First-principles data

EAM (force field) gives PdCo₅ [P-3m1, trigonal] a wavenumber of the lowest-lying optical phonon at the Brillouin zone centre (negative if imaginary) of 57.94 1/cm.
DD-RSH-CAM predicts that In on Dy's site in Dy2O3 [Ia-3] (site 8a at 0 0 0) (remark: 4f levels left out) has a (0/2-) level relative to the valence band maximum of 5.74 eV and a (0/2-) level's depth below the conduction band minimum of 1.17 eV.
DFT-r2SCAN predicts that Ga₃Ni₁₂Fe [P4/mmm, tetragonal] has a Fe-3d N(E_F) per eV per Fe atom of 0.22, a Ni-3d N(E_F) per eV per Ni atom of 0.51, a Ga-4s N(E_F) per eV per Ga atom of 0.088 and a Ga-4p N(E_F) per eV per Ga atom of 0.15.
DFT-r2SCAN gives CrNi2Pt8 [C2/m] a magnitude of e²qQ/h at the Ni site of 18.0 MHz and a maximum nickel nuclear quadrupole resonance (NQR) frequency of 9.04 MHz.
DFT-r2SCAN gives Pd₃Ca₂ [P4/mbm, tetragonal] a unit cell dimension a of 7.079 angstrom, a length of lattice vector c of 4.120 angstrom, a ρ_calc of 6.425 g/cm³, a nearest-neighbor distance averaged over all atoms of 2.740 angstrom and a shortest interatomic distance of 2.662 angstrom.
DFT-PBEsol predicts that a Cd_Ag center (site 2 of 2) in SnAg₃Se₄ [I-42m, tetragonal] (1-in-12 replacement) has a density of states within about 0.4 eV of the Fermi energy of 0.436 states/eV per atom.
DFT-r2SCAN predicts that NbZr₂Sc [P4/mmm, tetragonal] has a shear elastic modulus of 28.8 GPa, a Young's modulus E of 77.7 GPa, a Poisson coefficient of 0.35, a ρ_calc of 5.99 g/cm³, a bulk modulus −V(∂P/∂V) of 84.1 GPa and a universal elastic anisotropy (A_U) of 1.4.
DFT (LDA) gives CdHgTiSe4 [I-4] an average volume per atom of 25.3 Å³ per atom.
PET-MAD-S 1.6 (machine-learned potential) gives TiHf₂Ba₃P₆ [C2/m, monoclinic] a ΔE_f of -1.27 eV atom⁻¹.
r²SCAN+rVV10 predicts that K3SiPo3 [C2/m] has an electric field gradient (EFG) V_zz at silicon nuclei of -2.25 ×10²¹ V/m² and a quadrupole asymmetry parameter for silicon of 0.03.
r²SCAN with HSE06 band edges gives Sn on In's site in Cu2InAlS4 [I-4] an E_ZPL (hole capture, initial charge 0) of 1.33 eV, a relaxation energy E_rel (hole capture, initial charge 0) of 0.41 eV, an average phonon energy for hole capture in charge state 0 of 31 meV, a lower limit on the Huang–Rhys factor for hole capture by a center of charge 0 of 13.5, a classical barrier for nonradiative hole capture in charge state 0 of 0.50 eV and a peak photon energy emitted if hole capture by the 0 charge state is radiative of 0.91 eV.
DFT-HSE06 predicts that Al₃Co₄Si [Im-3m, cubic] (remark: doubtful) has an isotropic shear modulus μ (Hill approximation) of 115.7 GPa, a Young's modulus (Voigt–Reuss–Hill average) of 285.5 GPa, a highest phonon frequency at q = 0 for the cell used in the calculation of 400.5 1/cm, an E_mix (ref. CoSi and CoAl, both Pm-3m) of -67.53 meV atom⁻¹, a VRH Poisson's ratio of 0.234 and a polycrystalline longitudinal sound velocity of 7.189 km s⁻¹.
r²SCAN+rVV10 predicts that tetragonal MoSi₂(001) covered by tetragonal Sn(101), coincidence cell 4 has a W_sep of 1.62 J m⁻², a shortest distance across the interface of 2.62 angstrom and a contact potential difference V_CPD of -0.140 eV.
r²SCAN with HSE06 band edges predicts that a Pm_Mg center in triclinic dimagnesium diborate (Wyck. 2i, x/a = 0.23, y/b = 0.21, z/c = 0.35) has a number of unpaired spins in the +1 charge state (4f electrons not counted) of 0.00, a number of unpaired spins in the 0 charge state (4f electrons not counted) of 1, a number of unpaired spins in the -1 charge state (4f electrons not counted) of 0.00 and a number of unpaired spins in the -3 charge state (4f electrons not counted) of 0.00.
DFT-r2SCAN predicts that CuSrN [C2/c, monoclinic] has an average electron effective mass of 0.27 mₑ.
DFT-r2SCAN gives OsK₂Rb₂O₄ [C2/m, monoclinic] a mean atomic spin moment of osmium including its induced spin density of 2 μ_B.
r²SCAN+rVV10 predicts that NpPbAg₂Br₈ [P-1, triclinic] has an effective DOS N_v (T = 300 K) of 3.4e+19 cm^-3, an E(VB) − E(VB−1) in the spin channel of the valence-band maximum of 0.34 eV and a ΔE to VB top of opposite spin of 0.13 eV.
DFT-r2SCAN predicts that Al₈Sc₃La [P3m1, trigonal] has an ω_p of 3.38 eV, a v_F,rms of 3.90 ×10⁵ m/s, a ρλ of 18.1 ×10⁻¹⁶ Ω m², a lowest plasma frequency ω_p of 3.29 eV, a maximum plasma frequency of 3.57 eV and a ρ_0λ along the best axis of 17.6 ×10⁻¹⁶ Ω m².
DFT-r2SCAN predicts that TaFeRuAl [F-43m] has an effective LO phonon energy ħω_LO of 37 meV.
DFT-r2SCAN predicts that Li₁₀B₁₄O₂₅Br₂ [F23, cubic] has an average Bader charge of Li of 0.91 e, an average Bader charge of B of 2.43 e, an average Bader charge of O of -1.65 e and an average Bader charge of Br of -0.86 e.
DFT-r2SCAN predicts that AuCu₂Sr₈ [C2/m, monoclinic] has a density of states at the Fermi level of 0.74 per eV per atom.
PBEsol+DMFT predicts that FeK₂Se₂ [Ibam, orthorhombic] has a maximum long-time d-shell magnetic moment in the paramagnetic phase of 3.774 μ_B and a max. instantaneous d moment of 3.807 μ_B.
DFT-r2SCAN predicts that In₅ZnMg₈ [I-4, tetragonal] has an average volume per atom of 23.1 Å³ per atom.
HSEsol predicts that SnCd₃₁Se₂₄S₈ [P1, triclinic] has a calculated E_g (with SOC) of 0.93 eV, a ρ_calc of 5.48 g/cm³ and a formation energy with respect to competing phases of 18 meV atom⁻¹.